DFT results

| compound | space group | method | remark | mixing energy relative to Ca2NbN3 and Mg2NbN3 in the C2/c structure [meV atom⁻¹] |
|---|---|---|---|---|
| CaMgNbN3 | C2, monoclinic | PBEsol | doubtful: the cell and its end members may not have kept one structure | 61.33 |